Computed values

crystal  symmetry  theory  mean density of states in a window of roughly ±0.2 eV centred on E_F [states/eV per atom]
triclinic MoTaW8  P-1, no. 2  rev-vdW-DF2  0.408